Computed values

MgTiN2 (space group R-3m) | r2SCAN-L | computed band gap 0.51 eV
C20H36BrCuN4 (space group I-4m2, tetragonal) | HSE06 | computed band gap 4.70 eV
Lu3TaO7 (space group C2221, orthorhombic) | SCAN+rVV10 | computed band gap 3.71 eV
C20H20AsF6O4S12 (space group P-1), at 2 GPa | HSE06+D3(BJ) | computed band gap 0.00 eV
TaWO4 (space group I41md, tetragonal) | HSE06 | computed band gap 0.00 eV
alpha-ThSi2-type CaSi2, no spin | r2SCAN | computed band gap 0.00 eV [measured: CaSi2 (α-ThSi2 type, I41/amd): band gap 0 eV (a metal, no gap)]
Nb4ZnC3 (space group P63/mmc) | r2SCAN | computed band gap 0.00 eV
Ag2SiS3 (space group P21/c) | HSE06 | computed band gap 2.52 eV
Zr8Co2IrPt (space group P4212, tetragonal), 2 + 2 superlattice | PBEsol | computed band gap 0.00 eV
ordered MgSe0.5Te0.5 (space group R-3m, rhombohedral) | LDA | computed band gap 0.39 eV
AuTaF6 (space group P42/mcm, tetragonal) | HSE06 | computed band gap 3.70 eV
Pd2AgSn (space group P4/mmm, tetragonal) | WC | computed band gap 0.00 eV